Calculated properties

Formula  Symmetry  Case  Method  Remark  Result
CrSnTe3  P21/m, monoclinic  -  r2SCAN+rVV10  -  magnitude of the spin contribution to the chromium magnetic moment in the presence of SOC 3.19 μ_B; magnitude of the spin contribution to the tellurium magnetic moment in the presence of SOC 0.12 μ_B; total spin moment (SOC included) 2.93 μB per formula unit
NiIr7  Fm-3m, cubic  -  SevenNet-0 (machine-learned potential)  -  lowest zone-center optical phonon frequency (negative if imaginary) 51.48 cm-1
Ba2MgAs2  Ibam, orthorhombic  -  r2SCAN + SOC  -  SOC-corrected r2SCAN band gap 0.95 eV
Ca3(BO3)2  R-3c  -  r2SCAN, harmonic  -  softest optical mode frequency at the Γ point (r2SCAN, negative for an unstable mode) 78 cm-1; highest optical phonon frequency at the Gamma point calculated with r2SCAN without LO/TO splitting 1275 cm-1; r2SCAN minimum phonon frequency ω_min over cell-doubling modes (< 0 if imaginary) 30 cm-1; r2SCAN most negative phonon frequency (0 if no imaginary modes) 0 cm-1; highest phonon frequency calculated with r2SCAN 1370 cm-1; mode-averaged phonon frequency ω_avg from the r2SCAN meta-GGA 481 cm-1
Ru2Si on ZnS(001)  -  -  r2SCAN  -  interface energy per unit area 0.794 J/m²
Mn2ScO5  Pbam, orthorhombic  -  r2SCAN+U  -  occupation n_3d per Mn atom 4.8; VBM-referenced center of mass of the occupied Mn 3d partial DOS -4.05 eV; occupation n_3d per Sc atom 1.1; VBM-referenced center of mass of the occupied Sc 3d partial DOS -3.74 eV; occupation n_2p per O atom 5.0; VBM-referenced center of mass of the occupied O 2p partial DOS -3.54 eV
NdN  Fm-3m  electrons  r2SCAN + SOC  The undoped crystal's own electrons and holes change the coefficient by 10 μV/K or more up to 10¹⁸ per cm³ at 300 K, up to 10¹⁹ at 600 K and up to 10²⁰ at 900 K, and the second set's often at heavier doping and lower temperature too. Those values hang on the gap, and on giving electrons and holes the same relaxation time. r2SCAN usually makes a gap too narrow. In the DFT code and without spin-orbit coupling, HSE06 gives these bands a gap of 0.58 eV  maximum PF/τ at room temperature 6.8 ×10¹⁰ W/(m K² s); maximum PF/τ at 600 K 19 ×10¹⁰ W/(m K² s); maximum PF/τ at 900 K 35 ×10¹⁰ W/(m K² s)
K3BS3  P21/c, monoclinic  -  r2SCAN+rVV10  -  distance between the nearest boron and sulfur atoms 1.83 angstrom; distance between the nearest potassium and boron atoms 3.03 angstrom; distance between the nearest potassium and sulfur atoms 3.13 angstrom
MgMnVF6  P42nm, tetragonal  -  r2SCAN+U  -  Curie point T_c 27 K; T_MF 43 K; Curie–Weiss temperature -37 K; magnon bandwidth 7.3 meV; spin-wave exchange stiffness D 43 meV Å²; micromagnetic exchange constant 0.32 pJ/m
V9Ti2Re  Cmmm  -  PET-OMat-S (machine-learned potential)  -  aggregate shear-wave velocity V_S 1.740 km/s; Debye temperature Θ_D from the average sound velocity 243.9 K
BaNiSi  Pnma, orthorhombic  -  r2SCAN  -  unscreened free-carrier plasma energy ħω_p 1.85 eV; lowest principal unscreened plasma frequency 1.40 eV; lowest plasmon frequency 10.55 eV; solar energy absorption of an opaque layer 52 %; T_vis of a 10 nm film 44 %; width of the photon-energy range with hyperbolic dispersion 0.00 eV
CHKN4O  P21/c  -  r2SCAN+rVV10 and r2SCAN  -  electron Fröhlich coupling constant 7.83; Fröhlich α (holes) 8.21; effective LO phonon energy ħω_LO 36 meV
manganese bismuth telluride  R-3m, rhombohedral  -  r2SCAN+rVV10  -  area-normalized exfoliation energy 18.6 meV Å⁻²; energy cost per atom of exfoliating a layer 43 meV atom⁻¹; monolayer ionization energy 5.06 eV
Zn2Si2AsP3  C2, monoclinic  -  HISS  -  band gap calculated with HISS 2.19 eV; calculated E_g^dir − E_g (HISS) 0.00 eV
Ba2Ca2Sb2S  I4/mmm, tetragonal  electrons as charge carriers  HSE06 + SOC  -  thermoelectric power (TEP) at room temperature with doping of 1e+18 per cubic centimetre -348 μV K⁻¹; thermoelectric power (TEP) at room temperature with doping of 1e+19 per cubic centimetre -165 μV K⁻¹; thermoelectric power (TEP) at room temperature with doping of 1e+20 per cubic centimetre -52 μV K⁻¹
Mg3Zn3S2Te2Se2  Cm, monoclinic  -  PBEsol  doubtful  reciprocal of the direction-averaged inverse hole effective mass 0.365 mₑ